Computed values

Ag3Sb in Pmm2 / PBEsol / conventional cell volume 75.31 Å³ / number of atoms in the cell 4